Computed values

Task: estimate the r²SCAN+rVV10 with HSE06 band edges result for antisite Cd on the Te sublattice in BeCd₃Te₄ (P4̄3m) (in the growth regime where the defect forms most readily).
Answer: defect formation energy of the +2 charge state for E_F at the valence band edge 0.57 eV, defect formation energy of the +1 charge state for E_F at the valence band edge 1.36 eV, defect formation energy of the 0 charge state for E_F at the valence band edge 2.19 eV, defect formation energy of the -1 charge state for E_F at the valence band edge 3.83 eV, defect formation energy of the -2 charge state for E_F at the valence band edge 5.80 eV and defect formation energy of the -3 charge state for E_F at the valence band edge 8.83 eV